{"compound": "Sc2SiSe", "space_group": "Cmcm", "method": "DFT (r2SCAN)", "cell volume V [Å³]": 306.7, "number of formula units Z": 4, "volume per atom [Å³]": 19.17}
{"compound": "Mg₂Ag₃Zn", "space_group": "R3̄m, rhombohedral", "method": "MACE-MPA-0 (machine-learned potential)", "volume of the unit cell (hexagonal axes) [Å³]": 340.6, "number of atoms in the cell": 18}
{"compound": "CaY₇Bi₂Se₆", "space_group": "Fm3̄m, cubic", "method": "r2SCAN+rVV10", "cell volume (64 atoms) [Å³]": 1660}
{"compound": "Si₃Ni₂", "space_group": "I4/mmm, tetragonal", "method": "r2SCAN+rVV10", "volume of the unit cell [Å³]": 118.5, "number of atoms in the cell": 10, "volume per atom [Å³]": 11.85}
{"compound": "RbNaGe₂As₂", "space_group": "P3m1, trigonal", "method": "r2SCAN+rVV10", "volume of the unit cell [Å³]": 154.3, "number of formula units Z": 1}
{"compound": "InBr2I", "space_group": "P63/mmc", "method": "hybrid DFT (HSE06)", "unit cell volume (Z = 2) [Å³]": 402.7, "volume per atom [Å³]": 50.33}
{"compound": "AcRu2P2", "space_group": "I4/mmm", "method": "DFT (r2SCAN)", "unit-cell volume (10 atoms) [Å³]": 187.9, "volume per atom [Å³]": 18.79}
{"compound": "LaBi₇Ti₆O₂₄", "space_group": "P1, triclinic", "method": "hybrid DFT (HSE06)", "volume of the conventional unit cell [Å³]": 491.7, "number of atoms in the cell": 38, "volume per atom [Å³]": 12.94}
{"compound": "Al₆As₅Sb", "space_group": "P4̄m2, tetragonal", "method": "PET-OMAD-S (machine-learned potential)", "unit-cell volume (12 atoms) [Å³]": 286.3, "volume per atom [Å³]": 23.85}
{"compound": "MgLa2SiO6", "space_group": "R-3", "method": "DFT (PBEsol)", "cell volume (hexagonal axes) [Å³]": 328.3, "number of atoms in the cell": 30}
{"compound": "CdZnS₂", "space_group": "Pmc2₁, orthorhombic", "method": "r2SCAN+D3(BJ)", "unit cell volume [Å³]": 175.8, "number of formula units Z": 2}
{"compound": "Ca₂Cl₃F", "space_group": "Pmn2₁, orthorhombic", "method": "WC", "conventional cell volume [Å³]": 242.9, "number of formula units Z": 2, "volume per atom [Å³]": 20.24}
{"compound": "ScSbSe3", "space_group": "P21/m", "method": "SevenNet-l3i5+D3(BJ) (machine-learned potential)", "unit cell volume (Z = 2) [Å³]": 256.7}
{"compound": "PtTi₁₄As₇Te₁₄", "space_group": "R3̄, rhombohedral", "method": "DFT (r2SCAN)", "cell volume V (hexagonal axes, 108 atoms) [Å³]": 2461}
{"compound": "SnPb₅SeTe₅", "space_group": "Pm, monoclinic", "method": "hybrid DFT (HSE06)", "conventional cell volume [Å³]": 401.7, "number of atoms in the cell": 12}
{"compound": "Mg2Cd4TeSSe4", "space_group": "C2/m", "method": "DFT (PBEsol)", "cell volume V [Å³]": 529.9, "number of atoms in the cell": 24}
{"compound": "silver sulfite", "space_group": "P2₁/c, monoclinic", "method": "DFT (r2SCAN)", "volume of the conventional unit cell (24 atoms) [Å³]": 351.3}
{"compound": "skutterudite CeRu₄P₁₂", "method": "BEEF-vdW", "cell volume (Z = 2) [Å³]": 530.7}
{"compound": "Ti₄Zn₂O", "space_group": "C2/m, monoclinic", "method": "DFT (r2SCAN)", "volume of the conventional unit cell (14 atoms) [Å³]": 198.2}
{"compound": "HfTaN₂", "space_group": "P6̄m2, hexagonal", "method": "PET-OMAD-S (machine-learned potential)", "cell volume V (4 atoms) [Å³]": 43.42, "volume per atom [Å³]": 10.85}
{"compound": "HfSn₃Te₄", "space_group": "I4mm, tetragonal", "method": "r2SCAN+rVV10", "unit-cell volume (Z = 2) [Å³]": 488.5}
{"compound": "C₆H₆Al₂F₂O₄", "space_group": "P1̄, triclinic", "method": "r2SCAN+D4", "cell volume V [Å³]": 205.2, "number of atoms in the cell": 20}
{"compound": "Cs6OBr3Cl", "space_group": "R-3c", "method": "DFT (r2SCAN)", "unit cell volume (hexagonal axes, 66 atoms) [Å³]": 2809}
{"compound": "Li₂CoO₃", "space_group": "Cmc2₁, orthorhombic", "method": "r2SCAN+U", "unit-cell volume (Z = 4) [Å³]": 255.4}